DFT results

- RuNi₃Cu₄ [P4̄m2]: LDA (remark: doubtful) unit cell volume (Z = 1) 87.07 Å³
- Fe₅Co₃PtNi [P4mm]: MACE-MPA-0 (machine-learned potential) (remark: doubtful: it relaxed to a cell whose proportions differ from the given one's by over 8%) volume of the unit cell 122.0 Å³, number of atoms in the cell 10, volume per atom 12.20 Å³
- LaCuSi₃ [Fmm2]: PET-OMAD-S (machine-learned potential) volume of the unit cell 342.2 Å³, number of atoms in the cell 20, volume per atom 17.11 Å³
- MgCo₃O₄ [P3m1]: PET-OMat-S (machine-learned potential) unit cell volume 98.29 Å³, number of formula units Z 1
- MoGe [P6/mmm]: optB88-vdW volume of the conventional unit cell (Z = 3) 111.5 Å³
- ZnGa₄As₄S [R3m]: r2SCAN unit cell volume (hexagonal axes) 665.7 Å³, number of atoms in the cell 30, volume per atom 22.19 Å³
- La₅ScO₉ [P3m1]: SevenNet-l3i5 (machine-learned potential) unit-cell volume 236.4 Å³, number of atoms in the cell 15
- CSi₇ [Amm2]: PBE cell volume V 282.8 Å³, number of atoms in the cell 16
- Zr₂GaSi₃ [Pmma]: r2SCAN cell volume V 204.6 Å³, number of atoms in the cell 12, volume per atom 17.05 Å³
- Ca3Zn2Ga [P4/mmm]: r2SCAN unit cell volume (Z = 1) 146.0 Å³
- CdAs₂ [I4₁22]: PBEsol volume of the unit cell 296.7 Å³, number of formula units Z 4
- Cr₂NbN₃ [Immm]: PBEsol unit cell volume 110.5 Å³, number of formula units Z 2, volume per atom 9.207 Å³
- Mg13GeO12 [P4/nmm]: r2SCAN unit cell volume (Z = 2) 526.8 Å³, volume per atom 10.13 Å³
- CsBa₁₄GdNi₁₆O₃₂ [Pm]: r²SCAN+U unit cell volume (Z = 1) 1007 Å³
- LaIrSi2 [R-3m]: r2SCAN unit cell volume (hexagonal axes) 232.6 Å³, number of atoms in the cell 12
- Mg₂Mn₂N [P4/mmm]: PET-OMat-S (machine-learned potential) conventional cell volume 70.87 Å³, number of atoms in the cell 5
- SrSi₂ [P4₁32]: PBEsol unit cell volume 274.3 Å³, number of atoms in the cell 12, volume per atom 22.86 Å³
- La₂Pd₆B [P3̄m1]: PBEsol cell volume V (9 atoms) 154.2 Å³, volume per atom 17.14 Å³
- In₂Ga₃N₅ [Imm2]: PET-MAD-S 1.6 (machine-learned potential) cell volume V 258.8 Å³, number of formula units Z 2
- NdPtAl₃ [I4mm]: PBEsol unit cell volume 195.1 Å³, number of atoms in the cell 10
- CaLa₆Zn₅ [Cmmm]: r2SCAN cell volume V 666.5 Å³, number of formula units Z 2
- Co₆Al₅Ge [Cmmm]: PET-OMat-S (machine-learned potential) volume of the conventional unit cell (Z = 2) 279.8 Å³
- Zr₂PbAsTe₂ [P4̄m2]: rVV10 cell volume 150.3 Å³, number of atoms in the cell 6, volume per atom 25.04 Å³
- MgThF₆ [R3̄]: r2SCAN conventional cell volume (hexagonal axes, 24 atoms) 380.9 Å³, volume per atom 15.87 Å³
- Sb₄Se₃ [R3̄m]: r²SCAN+D3(BJ) unit cell volume (hexagonal axes, Z = 3) 593.7 Å³, volume per atom 28.27 Å³
- Y₃CuAg₂ [P4/mmm]: PET-OMAD-S (machine-learned potential) cell volume V (Z = 1) 131.9 Å³
- Sc2Fe3Co [P63/mmc]: r2SCAN cell volume 174.5 Å³, number of atoms in the cell 12, volume per atom 14.54 Å³
- Mg₃WN₄ [I4̄2m]: PBEsol unit cell volume (16 atoms) 206.5 Å³
- HfSSe [R3m]: PBE+D3(BJ) volume of the unit cell (hexagonal axes) 203.9 Å³, number of formula units Z 3
- HfPtAg₂ [I4/mmm]: HISS unit-cell volume (8 atoms) 138.7 Å³
- Na₃MoRh₂As₃ [P2₁/m]: PBEsol unit cell volume (18 atoms) 343.8 Å³, volume per atom 19.10 Å³
- SrW₅B₁₈ [P3m1]: r2SCAN unit-cell volume (24 atoms) 239.8 Å³, volume per atom 9.990 Å³